Computed values

Compound  Space group  System  Theory  Remark  Result
CsSb(SO4)F2  No. 33  -  r²SCAN  -  occupation n_3p per S atom 1.2; S 3p-band center vs. VBM (occupied states) -5.86 eV; occupation n_2p per O atom 4.9; O 2p-band center vs. VBM (occupied states) -2.71 eV; occupation n_2p per F atom 5.6; F 2p-band center vs. VBM (occupied states) -3.38 eV
CsICl4  No. 15  -  r²SCAN+rVV10  -  V_zz at the Cs nucleus 3.96 ×10²¹ V/m²; (V_xx − V_yy)/V_zz at the Cs site 0.69; magnitude of C_Q(Cs) 0.329 MHz; maximum cesium nuclear quadrupole resonance (NQR) frequency 0.067 MHz; V_zz at the I nucleus -175 ×10²¹ V/m²; (V_xx − V_yy)/V_zz at the I site 0.02
hafnium titanate  No. 119  Hf vacancy  r²SCAN with HSE06 band edges  further charges may be stable; By its imaginary polar vibration the perfect crystal would distort at 0 K, and these numbers are for the undistorted form  charge-state transition level (+1/+2) referenced to the VBM 0.81 eV; charge-state transition level (+1/+2) under the CBM 2.95 eV; charge-state transition level (-4/+1) referenced to the VBM 1.17 eV; charge-state transition level (-4/+1) under the CBM 2.60 eV
Mg6Pb2Si  No. 71  -  G0W0@HSE06 with spin-orbit coupling  -  E_inv (G0W0, negative for inverted bands) 0.54 eV; G₀W₀ margin of the topological class 0.54 eV; lasting inversion energy E_inv at the G_0W_0 level 0.54 eV
Ni2PdSe4  No. 227  -  HSE  -  calculated electronic band gap 0.0 eV
MgZnTi2O6  No. 146  temp. 600 K  r²SCAN  -  lattice contribution to the thermal conductivity 3.4 W/mK; isotopically pure lattice thermal conductivity 3.4 W/mK; lattice thermal conductivity κ_L for 100 nm grains 2.8 W/mK; lattice thermal diffusivity α_L 0.92 mm²/s; volumetric heat capacity at constant volume 3.72 MJ/(m³ K); heat-capacity-weighted anharmonic linewidth-to-frequency ratio in percent 6.0
FeAu4  No. 139  -  r²SCAN  -  atomic volume 17 Å³/atom
Ce2Th3PaP6  No. 12  -  r²SCAN  -  shortest Pa–P distance 2.84 Å; shortest Th–P distance 2.91 Å; shortest Ce–P distance 2.93 Å
Na3Li2AlSi2O8  Cmce  -  r²SCAN  -  ΔE(VB1–VB2) 0.00 eV
Pt3GeS4  Pmm2  -  GGA-PBEsol  without LO-TO splitting  highest phonon wavenumber at q = 0 (without LO–TO splitting) 364 cm⁻¹
Sr3RuO6  No. 14  -  r²SCAN  -  formation energy -2.3 eV per atom
Mg8PdAg2  No. 12  -  r²SCAN  -  calculated electronic band gap 0.0 eV
Li2Nb2Fe3CoP4  No. 111  double counting: fixed, bands: r2scan, kelvin: 600  r²SCAN+DMFT at 600 K with a fixed double counting  -  spectral weight on magnetic ions normalised to the total at the poorer edge of the DMFT energy gap, assigned 0 if there is no gap or a broad band sets it 0.00 %
Ca3SbP  Pmma  -  r²SCAN+rVV10  -  avg. Bader charge (Ca) 1.39 e; avg. Bader charge (Sb) -2.06 e; avg. Bader charge (P) -2.12 e
titanium dibromide  No. 164  temp. 300 K  r²SCAN+U+rVV10  -  lattice contribution to the thermal conductivity 5.4 W/mK; isotopically pure lattice thermal conductivity 5.5 W/mK; lattice thermal conductivity κ_L for 100 nm grains 4.1 W/mK; lattice thermal diffusivity α_L 3.7 mm²/s; volumetric heat capacity at constant volume 1.46 MJ/(m³ K); heat-capacity-weighted anharmonic linewidth-to-frequency ratio in percent 1.1
C22H14  P21  -  r²SCAN+rVV10 shifted to the HSE06 gap  -  real part of the refractive index at 589 nm with the electric field 15° off the a axis 1.74; n (E ∥ b, λ = 589 nm) 2.08; refractive index n for 589 nm light polarised at 15° to the c axis 2.70
MgZn7O8  No. 156  -  HSE  -  calculated E_gap with SO coupling 2.80 eV
MgLaPd2  No. 166  -  PET-MAD-S 1.6 (machine-learned potential)  -  Voigt–Reuss–Hill shear modulus 25.89 GPa; VRH Young's modulus 68.13 GPa; single-crystal elastic constant C11 102.0 GPa; single-crystal elastic constant C12 44.84 GPa; single-crystal elastic constant C13 42.77 GPa; single-crystal elastic constant C33 90.73 GPa
PbTe(111) (Fm-3m)/TlInSe2(100) (I4/mcm)  -  -  r²SCAN+rVV10 with HSE06 band edges  -  valence-band offset (film minus the substrate) 1.34 eV; conduction-band offset (film minus the substrate) 0.775 eV
La2MnPt9  No. 123  -  r²SCAN  -  occupation n_5d per Pt atom 9.0; platinum 5d band centre (filled states only, Fermi level at zero) -2.96 eV
Ca6Sb3P  P21/c  -  r²SCAN+rVV10  -  ratio of bulk to shear moduli (K/G) 2.24; longitudinal sound velocity 4.28 km s⁻¹; transverse acoustic velocity 2.26 km s⁻¹; Debye sound velocity v_D 2.53 km s⁻¹; Debye temperature 235 K; minimum lattice thermal conductivity κ_min 0.48 W/mK
Ni6GaAl5  No. 65  -  r²SCAN  -  C11 319 GPa; C12 60.2 GPa; C13 152 GPa; C22 319 GPa; C23 152 GPa; C33 228 GPa
LaPdHg  No. 189  -  r²SCAN  metallic, and in good metals electrons carry most of the heat  κ_e (Wiedemann–Franz, 300 K) 15 W/mK; ratio of bulk to shear moduli (K/G) 3.33; longitudinal sound velocity 3.33 km s⁻¹; transverse acoustic velocity 1.54 km s⁻¹; Debye sound velocity v_D 1.74 km s⁻¹; Debye temperature 180 K; minimum lattice thermal conductivity κ_min 0.43 W/mK
AuF  P21/m  at 300 K  r²SCAN+rVV10  -  frequency at 50% cumulative lattice thermal conductivity for 100 nm grains 67 cm⁻¹; frequency at 90% cumulative lattice thermal conductivity for 100 nm grains 179 cm⁻¹
Sc2Te  Pnma  at 600 K  r²SCAN  -  median phonon mean free path for heat conduction 15 nm; median v_g of heat-carrying phonons 2.5 km s⁻¹; median lifetime of heat-carrying phonons 6.0 ps
ZrVSi  No. 129  -  r²SCAN  -  ε″ (interband, 3 eV) 14; ε″ (interband, 5 eV) 8.9
(1 1 0)-oriented pyrite-type palladium diantimonide surface  -  terminated by PdSb over Sb and, on the other side, terminated by Sb over PdSb  r²SCAN  -  mean specific surface energy 0.91 J m-2; mean direction-averaged surface stress (tensile positive) 0.3 N/m
(0001)-oriented CaRh3B2 surface  No. 191  terminated by half a layer of CaB2 over 3 Rh  r²SCAN  -  change in distance of the outermost Ca atoms from the slab midplane on relaxation 0.22 Å; change in distance of the outermost B atoms from the slab midplane on relaxation -0.26 Å
Rb2AuBi  No. 63  -  HSE  -  mass density 5.929 g/cm3; average nearest-neighbor distance 3.203 Å; unit-cell edge length a 11.29 Å; unit-cell parameter b 8.047 Å; c-axis lattice parameter 7.114 Å; mean bond length between the Au site and its 2 nearest neighbours 2.744 Å
(11-20)-oriented BaMg2Au surface  No. 160  9.6 Å thick  r²SCAN  -  surface energy 0.6 J m-2
1L-LaOI/1L-ZrSeS  -  -  r²SCAN+rVV10 with HSE06 band edges  this method failed a lab check: barrier for holes  valence-band offset (bottom layer minus the top layer) 0.731 eV
AgSbTeO6  No. 163  -  r²SCAN  -  effective mass of electrons 0.35 m0